Y6ZnSi2 (Immm) | r²SCAN | colour CIELAB (L*) 76 | colour CIELAB (a*) -1 | colour CIELAB (b*) 2 | colour CIELAB (C*) 2